Computed values

Task: estimate the PET-OMat-S (machine-learned potential) result for CuCoCl3Br (P1).
Answer: unit cell volume 168.3 Å³ and number of formula units Z 1

Task: estimate the r2SCAN result for ScAg2In4 (I4/mmm).
Answer: volume of the conventional unit cell (Z = 2) 308.6 Å³

Task: estimate the r²SCAN+rVV10 result for K4MgBr6 (R-3c, rhombohedral).
Answer: cell volume V (hexagonal axes) 2090 Å³ and number of formula units Z 6

Q: What does r²SCAN+rVV10 give for MnWSiS6 (Pc, monoclinic)?
A: The unit-cell volume is 783.0 Å³ and the number of formula units Z is 4.

Q: What does r2SCAN give for NbMo2Mn2C (P4_12_12, tetragonal)?
A: The volume of the unit cell is 331.7 Å³ and the number of formula units Z is 4.

Task: estimate the OFR2 result for Ta2Ru2RhCo3 (C2/m, monoclinic).
Answer: unit cell volume (16 atoms) 209.7 Å³

Q: What does r2SCAN give for KTlCu2Br3Cl (P1, triclinic)?
A: The cell volume (Z = 1) is 238.7 Å³.

Q: What does r2SCAN give for AlB2-type chromium diboride (P6/mmm, hexagonal)?
A: The cell volume V (3 atoms) is 23.46 Å³.

Task: estimate the PBEsol result for Ta2W2Ag (I4/mmm, tetragonal).
Answer: cell volume V (10 atoms) 167.6 Å³

Q: What does PBE give for YCuCoP2 (I-4m2, tetragonal)?
A: The unit cell volume (Z = 2) is 144.2 Å³.

Q: What does PBEsol give for BaZrP2O8 (P-3m1)?
A: The conventional cell volume is 180.8 Å³ and the number of atoms in the cell is 12.

Q: What does optB86b-vdW give for Ge2S3 (C2/m, monoclinic)?
A: The unit-cell volume is 194.9 Å³, the number of formula units Z is 2 and the volume per atom is 19.49 Å³.

Q: What does r2SCAN give for Cu2ZnTiSe4 (Pmn2_1, orthorhombic)?
A: The unit cell volume is 352.3 Å³, the number of atoms in the cell is 16 and the volume per atom is 22.02 Å³.

Q: What does r2SCAN give for Ca3Zn3Si (C2/m)?
A: The volume of the unit cell is 649.9 Å³ and the number of formula units Z is 4.

Task: estimate the LDA result for Cd2HgS2Te (P3m1, trigonal).
Answer: unit cell volume (6 atoms) 160.6 Å³

Q: What does SevenNet-0+D3(BJ) (machine-learned potential) give for ZrSSe (P3m1)?
A: The unit cell volume is 68.51 Å³ and the number of atoms in the cell is 3.

Task: estimate the r2SCAN result for Y3Ni6Ge2 (Im-3m, cubic).
Answer: volume of the conventional unit cell (44 atoms) 683.8 Å³ and volume per atom 15.54 Å³

Q: What does r²SCAN+rVV10 give for germanium telluride (GeTe) (Pnma, orthorhombic)?
A: The cell volume V is 226.7 Å³, the number of atoms in the cell is 8 and the volume per atom is 28.34 Å³.

Q: What does r²SCAN+rVV10 give for W3VSe4Te4 (Pmm2, orthorhombic)?
A: The unit cell volume is 278.3 Å³ and the number of formula units Z is 1.

Task: estimate the SCAN result for RuAl3 (Pm-3n, cubic).
Answer: cell volume V 114.0 Å³ and number of formula units Z 2

Task: estimate the rev-vdW-DF2 result for YNi2Si2 (I4/mmm, tetragonal).
Answer: unit cell volume 148.3 Å³ and number of formula units Z 2

Task: estimate the HSE06 result for Zr2V2CuAg3Ga8 (Fmm2, orthorhombic) (remark: doubtful: the cells may be in different spin or electronic states, so their differences needn't come from the stated change).
Answer: cell volume V 1082 Å³ and number of atoms in the cell 64

Q: What does MACE-MPA-0 (machine-learned potential) give for CoTi2O4 (Fd-3m)?
A: The unit cell volume (56 atoms) is 619.3 Å³.

Q: What does r2SCAN give for tetragonal inverse spinel magnesium orthostannate?
A: The cell volume is 322.6 Å³ and the number of formula units Z is 4.